{"compound": "orthorhombic Ho1 Na2 O8 P1 W1", "space_group": "#73", "method": "r²SCAN", "field gradient Vzz (Na) [×10²¹ V/m²]": -1.63, "field gradient's asymmetry (Na)": 0.44, "quadrupole coupling size (Na) [MHz]": 4.09, "highest NQR line (Na) [MHz]": 2.11, "field gradient Vzz (W) [×10²¹ V/m²]": -11.1, "field gradient's asymmetry (W)": 0.77}
{"compound": "orthorhombic Ca2 Ge1 Si1", "space_group": "#38", "method": "r²SCAN", "field gradient Vzz (Ge) [×10²¹ V/m²]": -9.57, "field gradient's asymmetry (Ge)": 0.72, "quadrupole coupling size (Ge) [MHz]": 45.4, "highest NQR line (Ge) [MHz]": 7.23, "field gradient Vzz (Si) [×10²¹ V/m²]": -3.90, "field gradient's asymmetry (Si)": 0.80}
{"compound": "SrYIn", "space_group": "P4/nmm", "method": "r²SCAN", "field gradient Vzz (Sr) [×10²¹ V/m²]": 0.41, "field gradient's asymmetry (Sr)": 0.00, "quadrupole coupling size (Sr) [MHz]": 3.02, "highest NQR line (Sr) [MHz]": 0.503, "field gradient Vzz (Y) [×10²¹ V/m²]": 2.81, "field gradient's asymmetry (Y)": 0.00}
{"compound": "tetragonal Mg2 Pd1 Sc2", "space_group": "#139", "method": "r²SCAN", "field gradient Vzz (Sc) [×10²¹ V/m²]": 0.40, "field gradient's asymmetry (Sc)": 0.00, "quadrupole coupling size (Sc) [MHz]": 2.14, "highest NQR line (Sc) [MHz]": 0.459, "field gradient Vzz (Mg) [×10²¹ V/m²]": 0.06, "field gradient's asymmetry (Mg)": 0.00}
{"compound": "monoclinic Ac1 Mn1 O6 Te1", "space_group": "#9", "method": "r²SCAN+U", "field gradient Vzz (Mn) [×10²¹ V/m²]": -5.38, "field gradient's asymmetry (Mn)": 0.60, "quadrupole coupling size (Mn) [MHz]": 42.9, "highest NQR line (Mn) [MHz]": 12.1, "field gradient Vzz (Ac) [×10²¹ V/m²]": -24.9, "field gradient's asymmetry (Ac)": 0.06}
{"compound": "cubic Cr3 S4", "space_group": "#227", "method": "r²SCAN", "field gradient Vzz (S) [×10²¹ V/m²]": 0.78, "field gradient's asymmetry (S)": 0.00, "quadrupole coupling size (S) [MHz]": 1.30, "highest NQR line (S) [MHz]": 0.652}
{"compound": "monoclinic Br8 Li1 Np1 Sn2", "space_group": "#10", "method": "r²SCAN+U", "field gradient Vzz (Li) [×10²¹ V/m²]": 0.09, "field gradient's asymmetry (Li)": 0.06, "quadrupole coupling size (Li) [MHz]": 0.087, "highest NQR line (Li) [MHz]": 0.043, "field gradient Vzz (Sn) [×10²¹ V/m²]": 4.48, "field gradient's asymmetry (Sn)": 0.90}
{"compound": "orthorhombic B4 Ca2 Ir4 Rh1", "space_group": "#69", "method": "r²SCAN", "field gradient Vzz (Ca) [×10²¹ V/m²]": -2.91, "field gradient's asymmetry (Ca)": 0.83, "quadrupole coupling size (Ca) [MHz]": 2.87, "highest NQR line (Ca) [MHz]": 0.570, "field gradient Vzz (Rh) [×10²¹ V/m²]": 7.42, "field gradient's asymmetry (Rh)": 0.69}
{"compound": "Cs2CuPuI6", "space_group": "C2/m", "method": "r²SCAN+U", "field gradient Vzz (Cs) [×10²¹ V/m²]": -1.42, "field gradient's asymmetry (Cs)": 0.75, "quadrupole coupling size (Cs) [MHz]": 0.118, "highest NQR line (Cs) [MHz]": 0.024, "field gradient Vzz (Cu) [×10²¹ V/m²]": -6.62, "field gradient's asymmetry (Cu)": 0.37}
{"compound": "hexagonal Ge3 Pr2 Zn6", "space_group": "#189", "method": "r²SCAN", "field gradient Vzz (Ge) [×10²¹ V/m²]": 3.46, "field gradient's asymmetry (Ge)": 0.28, "quadrupole coupling size (Ge) [MHz]": 16.4, "highest NQR line (Ge) [MHz]": 2.71}
{"compound": "rhombohedral Cl18 Nb6 Sc1", "space_group": "#148", "method": "r²SCAN+rVV10", "field gradient Vzz (Sc) [×10²¹ V/m²]": -0.28, "field gradient's asymmetry (Sc)": 0.00, "quadrupole coupling size (Sc) [MHz]": 1.48, "highest NQR line (Sc) [MHz]": 0.317, "field gradient Vzz (Nb) [×10²¹ V/m²]": -6.50, "field gradient's asymmetry (Nb)": 0.03}
{"compound": "Rb2Sc2NpS6", "space_group": "C2/m", "method": "r²SCAN+rVV10", "field gradient Vzz (Rb) [×10²¹ V/m²]": -6.70, "field gradient's asymmetry (Rb)": 0.01, "quadrupole coupling size (Rb) [MHz]": 21.6, "highest NQR line (Rb) [MHz]": 10.8, "field gradient Vzz (Sc) [×10²¹ V/m²]": 0.48, "field gradient's asymmetry (Sc)": 0.21}